C₁₄H₁₂MnNO₃ in #2 | r2SCAN+rVV10 | splitting of the top two valence bands 0.00 eV
C12H19Cl3O3Si2 in P-1 | r2SCAN+rVV10 | splitting of the top two valence bands 0.03 eV
C₂H₂₀CdN₆O₁₂S₂ in #2 | r2SCAN+rVV10 | splitting of the top two valence bands 0.01 eV
CaZrV₂O₈ in #119 | r2SCAN | splitting of the top two valence bands 0.13 eV
CaLaAgSe₃ in #63 | r2SCAN+rVV10 | splitting of the top two valence bands 0.05 eV
Ag₂UW₂O₁₀ in #62 | r2SCAN | splitting of the top two valence bands 0.00 eV
MgGa₂Te₄ in #111 | r2SCAN+rVV10 | splitting of the top two valence bands 0.00 eV
CsIn(HPO₄)₂ in #14 | r2SCAN | splitting of the top two valence bands 0.00 eV